Computed values

Within GGA-PBEsol, Ba₂Ga₃Ge (Imm2) is found to have a density of 5.624 g/cm³, a mean distance to the nearest neighbour of 2.835 Å, a lattice constant a of 4.357 Å, a lattice constant b of 10.02 Å, a lattice constant c of 7.527 Å and a mean distance from the Ga site to its 3 nearest neighbours of 2.504 Å.